[HSE06] Sr2LuIrO6 (P21/c): optical dielectric constant = 5.65, refractive index (RI) = 2.38, n_max − n_min = 0.072, reflectance R (hν < E_g) = 0.166, electronic polarizability α_e = 19.4 Å³ per formula unit
[HSE06] ZnGeF6 (R-3): optical dielectric constant = 2.16, refractive index (RI) = 1.47, n_max − n_min = 0.009, reflectance R (hν < E_g) = 0.036, electronic polarizability α_e = 6.26 Å³ per formula unit
[HSE06] RuTiSrO6 (P2): optical dielectric constant = 7.82, refractive index (RI) = 2.80, n_max − n_min = 1.482, reflectance R (hν < E_g) = 0.224, electronic polarizability α_e = 20.3 Å³ per formula unit
[r2SCAN+U and HSE06] MnZnLa2O6 (P21/c): optical dielectric constant = 5.28, ionic permittivity = 20.3, refractive index (RI) = 2.30, n_max − n_min = 0.028, reflectance R (hν < E_g) = 0.155, electronic polarizability α_e = 16.7 Å³ per formula unit
[r2SCAN+U+rVV10 and HSE06] Al2TiCl8 (C2/c): optical dielectric constant = 2.71, ionic permittivity = 1.15, refractive index (RI) = 1.64, n_max − n_min = 0.070, reflectance R (hν < E_g) = 0.059, electronic polarizability α_e = 24.4 Å³ per formula unit
[r2SCAN] InMg2CuS4 (I-42m): optical dielectric constant = 5.42, ionic permittivity = 2.51, refractive index (RI) = 2.33, n_max − n_min = 0.108, reflectance R (hν < E_g) = 0.159, electronic polarizability α_e = 25.0 Å³ per formula unit
[r2SCAN] MgSiTeO6 (P-31c): optical dielectric constant = 3.32, ionic permittivity = 5.88, refractive index (RI) = 1.82, n_max − n_min = 0.185, reflectance R (hν < E_g) = 0.085, electronic polarizability α_e = 9.60 Å³ per formula unit
[HSE06] Sr(ClO3)2 (strontium chlorate) (Fdd2): optical dielectric constant = 2.50, refractive index (RI) = 1.58, n_max − n_min = 0.053, reflectance R (hν < E_g) = 0.050, electronic polarizability α_e = 10.8 Å³ per formula unit